Calculated properties

Q: What does r2SCAN+rVV10 give for monoclinic C₁₄H₂₆N₂O₈ in C2?
A: The bulk over shear modulus is 2.09, the longitudinal sound speed is 4.97 km/s, the transverse sound speed is 2.69 km/s, the mean sound speed is 3.00 km/s, the Debye temperature is 443 K and the minimum lattice thermal conductivity is 1.4 W/(m K).